Simulation summary

We ran r²SCAN+rVV10 with HSE06 band edges on R32 Ni3Se2(01-12) on P42/nmc ZrO2(001), fit 4 (remark: this method failed a lab check: a barrier's change between two metals on one substrate) and found that its Schottky barrier height for electrons is 1.67 eV and its Schottky barrier height for holes is 4.02 eV.